Calculated properties

We ran r²SCAN+U on chalcocyanite (CuSO4) and found that its total magnetic moment is 0.00 μB/formula unit.
When CrV3N4 [R-3m, #166] is calculated with DFT (LDA) (remark: doubtful; another spin order may be lower), the magnetic moment is 1.64 μB/formula unit.